* CoSc2 (I4/mcm): DFT (r2SCAN) unit-cell volume 221.5 Å³, number of atoms in the cell 12
* Mn₂Cu₃K₃O₁₀ (No. 8): r2SCAN+U unit cell volume (Z = 2) 460.1 Å³
* Zn₄Ag₂Au₄SrBa (No. 12): DFT (r2SCAN) volume of the conventional unit cell 513.8 Å³, number of formula units Z 2
* IrB (No. 187): DFT-PBEsol unit cell volume (Z = 1) 21.27 Å³
* KN₃ (No. 166): DFT-PBEsol unit cell volume (hexagonal axes, Z = 3) 241.8 Å³, volume per atom 20.15 Å³
* NiRuGe (No. 194): PET-OMat-S (machine-learned potential) unit cell volume 79.29 Å³, number of formula units Z 2, volume per atom 13.22 Å³
* Y₂CaO₄ (No. 227): DFT (r2SCAN) unit cell volume 884.8 Å³, number of formula units Z 8
* γ′-AlNi₃: DFT (r2SCAN) conventional cell volume (4 atoms) 43.84 Å³
* ZnCu₂GeS₂Se₂ (No. 1): DFT (r2SCAN) unit cell volume 160.7 Å³, number of atoms in the cell 8, volume per atom 20.08 Å³
* Sn₂Cu₂Ba (No. 12): HSEsol+SOC unit cell volume (10 atoms) 236.1 Å³
* TiSi₂ (No. 225): DFT (r2SCAN) unit cell volume 209.2 Å³, number of formula units Z 4
* HfMgO₃ (No. 161): DFT (LDA) unit cell volume (hexagonal axes, 30 atoms) 330.0 Å³
* ReCa₂NaH₆ (No. 14): DFT (r2SCAN) unit cell volume (20 atoms) 216.8 Å³
* ScCuZnAl (F-43m): DFT-PBEsol unit cell volume (Z = 4) 240.1 Å³
* SnTl₂SeS (No. 11): r2SCAN+rVV10 unit-cell volume 302.7 Å³, number of atoms in the cell 10, volume per atom 30.27 Å³
* KInSe2 (I-42d): DFT-PBE unit-cell volume 551.4 Å³, number of atoms in the cell 16
* Ag₂LiSbCl₆ (No. 146): DFT-PBEsol unit cell volume (hexagonal axes, 30 atoms) 692.5 Å³
* AgHf₅ (No. 123): MS2 unit cell volume (6 atoms) 123.8 Å³
* CdSbI (No. 11): r2SCAN+D3(BJ) volume of the conventional unit cell 231.6 Å³, number of atoms in the cell 6, volume per atom 38.59 Å³
* La₂AsTe (No. 166): SG4 unit cell volume (hexagonal axes) 363.9 Å³, number of formula units Z 3, volume per atom 30.33 Å³
* Mn₃B₄ (No. 71): MS2 volume of the unit cell 111.9 Å³, number of atoms in the cell 14
* ZnSeO₃ (No. 148): r2SCAN+rVV10 unit-cell volume (hexagonal axes) 390.3 Å³, number of formula units Z 6
* InSc₃N₄ (No. 47): SevenNet-l3i5 (machine-learned potential) unit cell volume (8 atoms) 95.55 Å³
* Mo₄VTiZr₂N₃ (No. 123): DFT (r2SCAN) unit cell volume 144.4 Å³, number of atoms in the cell 11, volume per atom 13.13 Å³
* ScB12 (Fm-3m): DFT (r2SCAN) unit cell volume 405.1 Å³, number of formula units Z 4, volume per atom 7.790 Å³
* Sn₅Ag₃Ba₂ (No. 115): DFT (r2SCAN) unit cell volume 288.6 Å³, number of formula units Z 1
* CrBa₂OF₆ (No. 9): PBE+U volume of the conventional unit cell (40 atoms) 627.2 Å³, volume per atom 15.68 Å³
* AlInScMg (No. 47): AM05 cell volume 79.23 Å³, number of atoms in the cell 4
* half-Heusler SnRhTi: DFT (r2SCAN) volume of the unit cell (12 atoms) 231.8 Å³
* Ga₃AlBa₂Se₈ (No. 6): DFT-PBEsol volume of the unit cell 395.8 Å³, number of formula units Z 1
* Au₄PtSc₅ (No. 123): DFT-PBEsol volume of the conventional unit cell (Z = 1) 185.9 Å³
* Al₂Zn₄Sr₃ (No. 12): DFT-PBEsol unit-cell volume (18 atoms) 432.4 Å³, volume per atom 24.02 Å³